Compound, Space group, System, Theory, DOS near E_F (about ±0.2 eV) [states/eV per atom]
Ta3Ti3N4, P4mm, on the lattice of Ta3W3N4, r2SCAN+SOC, 0.447
MgRuNiAl, F-43m, "(110) surface, 4.2 Å film", optB86b-vdW, 1.308